Crystal	Space group	Method	Volume [Å³ per atom]
Ag4Te2Se	C2/m	DFT-r2SCAN	24.2